DFT results

Task: estimate the DFT-PBEsol result for monoclinic BeHgS2 in Cm, No. 8.
Answer: electron effective mass 0.19 m_0

Q: What does DFT (LDA) give for tetragonal GeO4Zr in I4_1/amd, No. 141?
A: The electron effective mass is 0.59 m_0.

Q: What does r²SCAN+rVV10 give for rhombohedral Ca3PSb in R3c, No. 161?
A: The electron effective mass is 1.40 m_0.

Task: estimate the mBJ result for orthorhombic Ba2NbO6Sc in Amm2, No. 38 (-4.5% (010) biaxial strain).
Answer: electron effective mass 0.99 m_0